At the r2SCAN level, PbBiOsO6 (space group P-31c) shows a hull distance of 39 meV per atom, an E_coh per atom of 4.51 eV/atom, a Fermi-level density of states of 0.32 per eV per atom, a Sommerfeld parameter γ from the bare DOS at E_F of 6.84 mJ/(mol K²), a D_calc of 8.66 g/cc and an energy of formation including the spin-orbit interaction of -1.060 eV/atom.
At the r2SCAN level, luzonite-type InGa3P4 (space group P-43m) shows a heat capacity at constant volume (50 K) of 42.4 J/(mol K), a heat capacity at constant volume (100 K) of 92.8 J/(mol K), a heat capacity at constant volume (200 K) of 152.8 J/(mol K), a heat capacity at constant volume (298 K) of 175.2 J/(mol K), a heat capacity at constant volume (600 K) of 192.8 J/(mol K) and a heat capacity at constant volume (1000 K) of 196.8 J/(mol K).
At the PET-MAD, harmonic, at constant volume, on a structure that the potential relaxed and DFT didn't level, the barium hafnium rhenium nitride Ba2HfReN5 (space group Pnma) shows a harmonic heat capacity at 298 K by a learned potential of 176.4 J/(mol K).
According to r2SCAN, As2Ba2NNi2 (space group C2/m) has a hull distance of 37 meV per atom, an E_coh per atom of 4.18 eV/atom, a Fermi-level density of states of 0.58 per eV per atom, a Sommerfeld parameter γ from the bare DOS at E_F of 9.52 mJ/(mol K²) and a D_calc of 6.26 g/cc.
According to r2SCAN, the scandium gallium arsenide Sc5Ga2As2 (space group Cmce) has a hull distance of 0.0 meV per atom, an E_coh per atom of 4.58 eV/atom, a Fermi-level density of states of 0.54 per eV per atom, a Sommerfeld parameter γ from the bare DOS at E_F of 11.52 mJ/(mol K²) and a D_calc of 4.74 g/cc.
According to r2SCAN, Cu4Zn8In intermetallic (space group I4/mmm) has a hull distance of 66 meV per atom, an E_coh per atom of 2.33 eV/atom, a Fermi-level density of states of 0.28 per eV per atom, a Sommerfeld parameter γ from the bare DOS at E_F of 8.6 mJ/(mol K²) and a D_calc of 8.06 g/cc.
According to r2SCAN, the bismuth scandium selenide BiSc5Se4 (space group Immm) has a hull distance of 63 meV per atom, an E_coh per atom of 4.83 eV/atom, a Fermi-level density of states of 0.58 per eV per atom, a Sommerfeld parameter γ from the bare DOS at E_F of 13.7 mJ/(mol K²), a D_calc of 5.73 g/cc and an energy of formation including the spin-orbit interaction of -1.570 eV/atom.
At the PBEsol+DMFT level, CoV (space group Pm-3m) shows an electronic specific-heat coefficient γ of 26.10 mJ/(mol K²).
According to r2SCAN+rVV10, CsHoS4Si (space group P212121) has a heat capacity at constant volume (50 K) of 51.8 J/(mol K), a heat capacity at constant volume (100 K) of 95.9 J/(mol K), a heat capacity at constant volume (200 K) of 137.2 J/(mol K), a heat capacity at constant volume (298 K) of 154.0 J/(mol K), a heat capacity at constant volume (600 K) of 168.7 J/(mol K) and a heat capacity at constant volume (1000 K) of 172.2 J/(mol K).
According to r2SCAN+rVV10, Bi2La4PSe (space group P2/m) has a hull distance of 51 meV per atom, an E_coh per atom of 5.20 eV/atom, a Fermi-level density of states of 0.32 per eV per atom, a Sommerfeld parameter γ from the bare DOS at E_F of 6.00 mJ/(mol K²), a D_calc of 7.05 g/cc and an energy of formation including the spin-orbit interaction of -1.661 eV/atom.
According to PBEsol+DMFT, FePtGa2 (space group P4/mmm) (on the lattice of FeNiGa2) has an electronic specific-heat coefficient γ of 5.052 mJ/(mol K²).
According to r2SCAN, harmonic, the manganese iron germanide Mn3FeGe2 (space group Ibam) has an edge wavenumber ratio ν_high/ν_low for the first gap in the r2SCAN lattice vibration spectrum (1 in the absence of a gap) of 1, a phonon zero-point energy computed with the r2SCAN functional of 33.1 meV per atom and a phonon entropy at 298 K calculated with r2SCAN of 189.6 J/(mol K).
At the PBEsol+DMFT level, the nickel telluride Ni2Te (space group Cmcm) shows an electronic specific-heat coefficient γ of 12.498 mJ/(mol K²).
At the r2SCAN level, RhPd3Pt4 intermetallic (space group Immm) shows a hull distance of 64 meV per atom, an E_coh per atom of 5.03 eV/atom, a Fermi-level density of states of 1.18 per eV per atom, a Sommerfeld parameter γ from the bare DOS at E_F of 22.32 mJ/(mol K²), a D_calc of 16.5 g/cc and an energy of formation including the spin-orbit interaction of 0.030 eV/atom.
According to PBEsol+DMFT, CoIn2 intermetallic (space group P4/mmm) has an electronic specific-heat coefficient γ of 6.747 mJ/(mol K²).
According to PBEsol+DMFT, Fe2Co4Pd intermetallic (space group R3m) has an electronic specific-heat coefficient γ of 108.57 mJ/(mol K²).